{"compound": "Na4Ce3ThS8", "space_group": "R-3m, no. 166", "method": "r2SCAN", "DOS(EF) (with SOC) [per eV per atom]": 0.54}
{"compound": "NiAs-type IrSn", "method": "r2SCAN", "DOS(EF) (with SOC) [per eV per atom]": 0.41}
{"compound": "NiPd2Te2", "space_group": "Ibam, no. 72", "method": "r2SCAN", "DOS(EF) (with SOC) [per eV per atom]": 0.51}
{"compound": "Ce6PaS12", "space_group": "R-3", "method": "r2SCAN+rVV10", "DOS(EF) (with SOC) [per eV per atom]": 1.05}
{"compound": "TiMo2Sn", "space_group": "Ama2, no. 40", "method": "r2SCAN", "DOS(EF) (with SOC) [per eV per atom]": 0.40}
{"compound": "ScIrPtGa", "space_group": "Pmmm, no. 47", "method": "r2SCAN", "DOS(EF) (with SOC) [per eV per atom]": 0.39}
{"compound": "La5Sn3C", "space_group": "P63/mcm", "method": "r2SCAN", "DOS(EF) (with SOC) [per eV per atom]": 0.79}
{"compound": "Ba2Pt2Sn", "space_group": "Immm, no. 71", "method": "r2SCAN", "DOS(EF) (with SOC) [per eV per atom]": 0.53}
{"compound": "Sr2MgIr2", "space_group": "Immm, no. 71", "method": "r2SCAN", "DOS(EF) (with SOC) [per eV per atom]": 0.59}
{"compound": "TiPt", "space_group": "Cmcm, no. 63", "method": "r2SCAN", "DOS(EF) (with SOC) [per eV per atom]": 0.26, "E_coh with spin-orbit coupling [eV per atom]": 5.89}
{"compound": "Hf3FeAl3Ge2", "space_group": "P-62m, no. 189", "method": "r2SCAN", "DOS(EF) (with SOC) [per eV per atom]": 0.52}
{"compound": "MgIr2", "space_group": "C2/m, no. 12", "method": "r2SCAN", "DOS(EF) (with SOC) [per eV per atom]": 0.84, "E_coh with spin-orbit coupling [eV per atom]": 5.07}
{"compound": "K2SnBi", "space_group": "Pbcm, no. 57", "method": "r2SCAN+rVV10", "DOS(EF) (with SOC) [per eV per atom]": 0.16}
{"compound": "LaAgAuIn", "space_group": "F-43m, no. 216", "method": "r2SCAN", "DOS(EF) (with SOC) [per eV per atom]": 0.39}
{"compound": "TaNbRu", "space_group": "P3m1, no. 156", "method": "r2SCAN", "DOS(EF) (with SOC) [per eV per atom]": 0.36, "E_coh with spin-orbit coupling [eV per atom]": 7.01}
{"compound": "Ta6MnFe5", "space_group": "Immm", "method": "r2SCAN", "DOS(EF) (with SOC) [per eV per atom]": 0.64, "E_coh with spin-orbit coupling [eV per atom]": 6.01}
{"compound": "Hf5Ni2Ir", "space_group": "I4/mcm, no. 140", "method": "r2SCAN", "DOS(EF) (with SOC) [per eV per atom]": 0.91, "E_coh with spin-orbit coupling [eV per atom]": 6.23}
{"compound": "Rh3SnBi2", "space_group": "Cmcm, no. 63", "method": "r2SCAN", "DOS(EF) (with SOC) [per eV per atom]": 0.50}
{"compound": "AgAu5", "space_group": "Cm, no. 8", "method": "r2SCAN", "DOS(EF) (with SOC) [per eV per atom]": 0.30}
{"compound": "Ca2IrInN", "space_group": "P4/mmm, no. 123", "method": "r2SCAN", "DOS(EF) (with SOC) [per eV per atom]": 0.53}
{"compound": "V2Ru5Ir", "space_group": "Cm, no. 8", "method": "r2SCAN", "DOS(EF) (with SOC) [per eV per atom]": 0.83, "E_coh with spin-orbit coupling [eV per atom]": 6.01}
{"compound": "Mg5PdPb", "space_group": "P4/mmm, no. 123", "method": "r2SCAN", "DOS(EF) (with SOC) [per eV per atom]": 0.25}
{"compound": "LaNi4Au", "space_group": "P-6m2, no. 187", "method": "r2SCAN", "DOS(EF) (with SOC) [per eV per atom]": 0.76}
{"compound": "RbMo3Te3", "space_group": "P6_3/m, no. 176", "method": "r2SCAN+rVV10", "DOS(EF) (with SOC) [per eV per atom]": 0.12}
{"compound": "NiCu4Au3", "space_group": "I4/mmm", "method": "r2SCAN", "DOS(EF) (with SOC) [per eV per atom]": 0.31}
{"compound": "Sr2Pt4Zn3Ge", "space_group": "P-4m2, no. 115", "method": "r2SCAN", "DOS(EF) (with SOC) [per eV per atom]": 0.43}
{"compound": "La4IrSb", "space_group": "P21/m", "method": "r2SCAN", "DOS(EF) (with SOC) [per eV per atom]": 0.86}
{"compound": "Ta2Be17", "space_group": "R-3m, no. 166", "method": "r2SCAN", "DOS(EF) (with SOC) [per eV per atom]": 0.19, "E_coh with spin-orbit coupling [eV per atom]": 4.38}
{"compound": "Cs3TlMg2Cl9", "space_group": "P-3m1, no. 164", "method": "r2SCAN+rVV10", "DOS(EF) (with SOC) [per eV per atom]": 0.23}
{"compound": "La4PtSn3", "space_group": "Pmm2, no. 25", "method": "r2SCAN", "DOS(EF) (with SOC) [per eV per atom]": 0.65}
{"compound": "Co6NiPt5", "space_group": "Immm, no. 71", "method": "r2SCAN", "DOS(EF) (with SOC) [per eV per atom]": 0.69, "E_coh with spin-orbit coupling [eV per atom]": 4.94}
{"compound": "RhIrGe2", "space_group": "P2_1/m, no. 11", "method": "r2SCAN", "DOS(EF) (with SOC) [per eV per atom]": 0.48}